First-principles data

Calculations on BaGe$_{6}$N$_{8}$ (Imm2) with r2SCAN yield a total spin moment of 0.00 μB per formula unit.
Calculations on Hg$_{4}$TeSe$_{2}$S (I$\bar{4}$2m) with r²SCAN+rVV10 yield a total spin moment of 0.00 μB per formula unit.
Calculations on Eu2IBrF2 (P4mm) with r²SCAN+rVV10 (remark: the magnetic order is undecided) yield a total spin moment of 14.00 μB per formula unit.
With r²SCAN+rVV10, we obtain for TlAs (P4/nmm) a total spin moment of 0.00 μB per formula unit.
With r²SCAN+rVV10, we obtain for K$_{3}$LiPa$_{2}$Se$_{6}$ (C2/m) a total spin moment of 0.00 μB per formula unit.
Calculations on BaCu$_{3}$Se$_{3}$ (Immm) with r2SCAN yield a total spin moment of 0.00 μB per formula unit.
With PBEsol, we obtain for YNi$_{2}$B$_{2}$C (I4/mmm) a total spin moment of 0.00 μB per formula unit.
With r2SCAN, we obtain for BiN (P6$_{3}$mc) a total spin moment of 0.00 μB per formula unit.
Calculations on K$_{2}$Cu$_{2}$GeS$_{4}$ (P2/c) with HSE06 yield a total spin moment of 0.00 μB per formula unit.
With r2SCAN, we obtain for MnTcO$_{3}$ (R3c) a total spin moment of 0.00 μB per formula unit.
With r2SCAN, we obtain for BaCu$_{2}$SnS$_{4}$ (I222) a total spin moment of 0.00 μB per formula unit.
Calculations on La$_{5}$CoSb$_{2}$ (Pbam) with r²SCAN+rVV10 yield a total spin moment of 0.00 μB per formula unit.